Simulation summary

crystal  symmetry  case  functional  cleavage energy per unit area [meV/Å²]  azimuthally averaged tensile surface stress [N/m]
(0001)-oriented Bi<sub>2</sub>Ge<sub>2</sub>S<sub>5</sub> surface  P-3m1  outermost layer S, subsurface Bi  r2SCAN+rVV10  18.2  0.1
(0001)-oriented hexagonal GST124 surface  R-3m  outermost layer Te, subsurface Sb  r2SCAN+rVV10  19.9  0.2
1T-VS2  P-3m1  (0001) surface, ending in S over V  r2SCAN+rVV10  25.1  0.2